Simulation summary

monoclinic NaSrBiSe3 (P21/m) by r2SCAN+rVV10 → splitting of the top two valence bands 0.11 eV
rhombohedral La2MgGeO6 (R-3) by r2SCAN → splitting of the top two valence bands 0.12 eV
monoclinic RbTh2(PO4)3 (C2/c) by r2SCAN → splitting of the top two valence bands 0.00 eV
trigonal IrSe2F (P3m1) by r2SCAN+rVV10 → splitting of the top two valence bands 0.05 eV